Computed values

Hf4CoZn [P4/mmm]
functional: r2SCAN meta-GGA
lattice constant a: 3.188 Å
lattice constant c: 10.89 Å
density: 12.58 g/cm³
mean distance to the nearest neighbour: 2.817 Å
mean distance from Co to its 8 nearest neighbours: 2.740 Å

CaMgAgAu [F-43m]
functional: r2SCAN meta-GGA
interband ε2 (0.5 eV): 62
interband ε2 (0.75 eV): 63
interband ε2 (1 eV): 36
interband ε2 (1.25 eV): 22
interband ε2 (1.5 eV): 11
interband ε2 (2 eV): 4.7

La3Cu8Zn [P3m1], neutral Cu vacancy (next to 6 Cu, 5 La and 1 Zn), 36-atom cell
functional: HSE06 hybrid DFT
density of states within about 0.4 eV of the Fermi level: 0.444 states/eV per atom

rock salt ThS
functional: DFT (PBE)
lattice constant a: 5.716 Å
observed: a = 5.685 Å (NaCl type, 298 K)

Na2V3SeS6 [Amm2]
functional: HSE06 hybrid DFT
computed band gap: 0.9 eV

Li2GeSe3 [Imm2]
functional: BLYP
volume: 26 Å³/atom

P63/mmc MoS2(0001)/P63/mmc YSF(0001)
functional: r2SCAN+rVV10
work of separation: 0.276 J/m²
shortest distance across: 2.91 Å
interface dipole: -0.573 eV

B [Pnnm], Li at an interstitial site (Li_i), in the growth limit that most favours this defect
functional: r2SCAN with HSE06 band edges
formation energy with Fermi level at valence band top (charge +1): 0.75 eV
formation energy with Fermi level at valence band top (charge 0): 2.92 eV

Pd4Au3Sb [I4/mmm], 121Sb Mössbauer spectrum
functional: r2SCAN meta-GGA
isomer shift against InSb (Sb): 0.79 mm/s
quadrupole coupling (Sb): -2.62 mm/s
field gradient Vzz (Sb): 5.99 ×10²¹ V/m²
field gradient's asymmetry (Sb): 0.00

ordered RbTa0.5Nb0.5O3 [Fm-3m]
functional: r2SCAN meta-GGA
energy above hull: 38 meV/atom
cohesive energy: 6.05 eV/atom
density: 6.83 g/cm³
formation energy with spin-orbit coupling: -2.751 eV/atom

AgBiTe2 [R-3m], holes
functional: r2SCAN + SOC
remark: The undoped crystal's own electrons and holes change the coefficient by 10 μV/K or more up to 10²⁰ per cm³ at 300 K, up to 10²⁰ at 600 K and up to 10²¹ at 900 K, and the second set's often at heavier doping and lower temperature too. Those values hang on the overlap, and on giving electrons and holes the same relaxation time. r2SCAN can close a real gap. HSE06 gives these bands a gap of 0.15 eV
Seebeck coefficient at 600 K (doping 1e+18 per cm³): 24 μV/K
Seebeck coefficient at 600 K (doping 1e+19 per cm³): 33 μV/K
Seebeck coefficient at 600 K (doping 1e+20 per cm³): 104 μV/K
Seebeck coefficient at 600 K (doping 1e+21 per cm³): 99 μV/K

MnSe2 [Cmce]
functional: r2SCAN+rVV10
absorption of a small sphere in water (400 to 700 nm): 16 μm²/μm³
absorption of a small sphere in water (700 to 1350 nm): 5.4 μm²/μm³

Tl2Ni(SO4)2·6H2O [P21/c]
functional: r2SCAN+U and HSE06
electronic permittivity: 2.57
ionic permittivity: 5.58
refractive index: 1.60
birefringence: 0.019
reflectance below the gap: 0.054
electronic polarisability: 27.4 Å³ per formula unit
observed: refractive index = 1.6024 (Tutton's salt, at 589 nm, least principal value), size of the birefringence = 0.02 (monoclinic Tutton's salt, single crystal, at 589 nm)

Sr2PtSn6 [Amm2]
functional: r2SCAN meta-GGA
electrons per atom (filled shells, Pt 5d): 9.2
band centre from the Fermi level (filled shells, Pt 5d): -3.49 eV
electrons per atom (filled shells, Sn 5s): 1.5
band centre from the Fermi level (filled shells, Sn 5s): -7.20 eV
electrons per atom (filled shells, Sn 5p): 2.8
band centre from the Fermi level (filled shells, Sn 5p): -2.53 eV

SrLi4Ge3 [P4/mmm]
functional: DFT (PBEsol)
volume: 20 Å³/atom

ordered Sr3Sb0.5P1.5 [P21/m], 121Sb Mössbauer spectrum
functional: r2SCAN+rVV10
isomer shift against InSb (Sb): 1.48 mm/s
quadrupole coupling (Sb): 1.94 mm/s
field gradient Vzz (Sb): -4.43 ×10²¹ V/m²
field gradient's asymmetry (Sb): 0.81

Sn [Fm-3m]
functional: Meep, on r2SCAN+rVV10
contrast of the mask's dense lines: 94.7 %
mask's difference in best focus between two pitches: 20.1 nm

La2Ni2O5 [C2/c]
functional: r2SCAN+U
highest phonon frequency: 700 cm-1
highest longitudinal phonon frequency at gamma: 700 cm-1
mean phonon frequency: 302 cm-1
Debye temperature of the mean phonon frequency: 579 K
widest phonon gap: 20 cm-1
zero point energy: 56.1 meV/atom

PbCl2-type CaF2, Ca-site vacancy (V_Ca), in the growth limit that most favours this defect
functional: r2SCAN with HSE06 band edges
formation energy with Fermi level in mid gap: -2.83 eV

HfWSi2C4 [P3m1], P3m1 ordered phase, 10% dissimilar pairs
functional: HSE06 hybrid DFT
remark: doubtful: it includes the strain energy of another functional's geometry
energy relative to the P3m1 order with 20% unlike pairs: -25.59 meV/atom

MoNiRu [Cmcm]
functional: r2SCAN meta-GGA
shear modulus: 112 GPa
Young's modulus: 296 GPa
Poisson ratio: 0.32
density: 10.8 g/cm³
hydrostatic bulk modulus: 280 GPa
universal anisotropy index: 0.14

Ga4BAs5 [R3m]
functional: DFT (PBEsol)
volume: 21 Å³/atom

Rb3Sc2CrTe6 [C2/m]
functional: r2SCAN+rVV10
nearest neighbours (Cr–Te): 2.82 Å
nearest neighbours (Sc–Te): 2.95 Å
nearest neighbours (Rb–Te): 3.56 Å

Na4LiAgAl2F12 [R3], (0001) surface
functional: r2SCAN meta-GGA
remark: perhaps lowered by a distortion
surface energy: 0.5 J/m2